Calculated properties

Calculations on F$_{6}$Ni$_{2}$Pd in P4$_{2}$/mnm with r2SCAN+U yield an average net Bader charge per Ni atom of 1.51 e, an average net Bader charge per Pd atom of 1.34 e and an average net Bader charge per F atom of -0.73 e.

Calculations on MnNbO$_{6}$V in Pca2$_{1}$ with r2SCAN+U yield an average net Bader charge per Mn atom of 1.66 e, an average net Bader charge per Nb atom of 2.84 e, an average net Bader charge per V atom of 2.34 e and an average net Bader charge per O atom of -1.14 e.

Calculations on EuBe13 in Fm-3c with r²SCAN yield an average net Bader charge per Eu atom of 1.25 e and an average net Bader charge per Be atom of -0.10 e.

With r²SCAN, we obtain for MgSr$_{4}$Zn$_{2}$ in R$\bar{3}$m an average net Bader charge per Sr atom of 1.12 e, an average net Bader charge per Mg atom of -0.76 e and an average net Bader charge per Zn atom of -1.86 e.

With r2SCAN+rVV10, we obtain for Ba3SiO in C2/m an average net Bader charge per Ba atom of 1.03 e, an average net Bader charge per Si atom of -1.61 e and an average net Bader charge per O atom of -1.47 e.

Calculations on CoGeMn in P$\bar{6}$2m with r²SCAN yield an average net Bader charge per Mn atom of 0.73 e, an average net Bader charge per Co atom of -0.15 e and an average net Bader charge per Ge atom of -0.58 e.

Calculations on Cl$_{7}$Cs$_{2}$Mn$_{2}$ in Cmmm with r2SCAN+U+rVV10 yield an average net Bader charge per Cs atom of 0.90 e, an average net Bader charge per Mn atom of 1.51 e and an average net Bader charge per Cl atom of -0.69 e.

With r²SCAN, we obtain for MnPd$_{3}$ in Fm$\bar{3}$m an average net Bader charge per Mn atom of 0.95 e and an average net Bader charge per Pd atom of -0.32 e.

With r²SCAN, we obtain for Sc3PdGa5 in P-62m an average net Bader charge per Sc atom of 1.52 e, an average net Bader charge per Pd atom of -1.28 e and an average net Bader charge per Ga atom of -0.65 e.

With r2SCAN+U+rVV10, we obtain for Cl$_{9}$Mn$_{2}$SrTl$_{3}$ in P$\bar{3}$m1 an average net Bader charge per Tl atom of 0.80 e, an average net Bader charge per Sr atom of 1.61 e, an average net Bader charge per Mn atom of 1.46 e and an average net Bader charge per Cl atom of -0.77 e.

With r2SCAN+rVV10, we obtain for F$_{6}$MgPt in C2/m an average net Bader charge per Mg atom of 1.80 e, an average net Bader charge per Pt atom of 2.06 e and an average net Bader charge per F atom of -0.64 e.

With r2SCAN+rVV10, we obtain for Br$_{5}$C$_{2}$Pu$_{4}$ in C2/m an average net Bader charge per Pu atom of 1.53 e, an average net Bader charge per C atom of -1.31 e and an average net Bader charge per Br atom of -0.70 e.

With r²SCAN, we obtain for AgZn2F6 in C2/m an average net Bader charge per Ag atom of 1.31 e, an average net Bader charge per Zn atom of 1.53 e and an average net Bader charge per F atom of -0.73 e.

With r²SCAN, we obtain for Ba3Ag3Ga in C2/m an average net Bader charge per Ba atom of 1.13 e, an average net Bader charge per Ag atom of -0.98 e and an average net Bader charge per Ga atom of -0.44 e.

Calculations on In$_{2}$NiRh in P4/mmm with r²SCAN yield an average net Bader charge per Ni atom of -0.31 e, an average net Bader charge per Rh atom of -0.75 e and an average net Bader charge per In atom of 0.53 e.

Calculations on Li$_{3}$MnO$_{6}$Rh in C2 with r2SCAN+U yield an average net Bader charge per Li atom of 0.91 e, an average net Bader charge per Mn atom of 1.99 e, an average net Bader charge per Rh atom of 1.78 e and an average net Bader charge per O atom of -1.08 e.